{"compound": "Ag₃In with Fe substituted for 5 of the 15 Ag atoms", "method": "DFT (r2SCAN)", "remark": "it fails the test of stability", "relative formation volume [%]": -5.41, "ΔfH [eV/atom]": 0.1000, "formation energy relative to competing phases [eV/atom]": 0.1415}
{"compound": "AuSn with Ga substituted for 4 of the 10 Sn atoms", "method": "DFT (r2SCAN)", "relative formation volume [%]": 1.80, "ΔfH [eV/atom]": -0.1833, "formation energy relative to competing phases [eV/atom]": 0.0197}
{"compound": "Cu₁₀Sn₃ with Au substituted for 2 of the 20 Cu atoms", "method": "DFT (r2SCAN)", "relative formation volume [%]": -8.09, "ΔfH [eV/atom]": -0.00864, "formation energy relative to competing phases [eV/atom]": 0.039}
{"compound": "crystalline Au₅Sn", "method": "DFT (r2SCAN)", "relative formation volume [%]": -4.27, "ΔfH [kJ/mol]": -16.14, "formation energy relative to competing phases [kJ/mol]": 21.0}
{"compound": "Au3In with Pt on 5 of 18 Au sites", "method": "DFT (r2SCAN)", "remark": "it fails the test of stability", "relative formation volume [%]": -7.66, "ΔfH [eV/atom]": -0.2164, "formation energy relative to competing phases [eV/atom]": 0.0570}
{"compound": "PdSn₃ alloyed with Au at 4 of 8 Pd positions and In at 7 of 24 Sn positions", "method": "DFT (r2SCAN)", "relative formation volume [%]": -4.68, "ΔfH [eV/atom]": -0.232, "formation energy relative to competing phases [eV/atom]": 0.035}
{"compound": "CuAl", "method": "DFT (r2SCAN)", "relative formation volume [%]": 0.0821, "ΔfH [kJ/mol]": -46.0, "formation energy relative to competing phases [kJ/mol]": -6.4}
{"compound": "Pd₂Sn with Cu substituted for 6 of the 16 Pd atoms", "method": "DFT (r2SCAN)", "remark": "it fails the test of stability", "relative formation volume [%]": -10.99, "ΔfH [eV/atom]": -0.3398, "formation energy relative to competing phases [eV/atom]": 0.0921}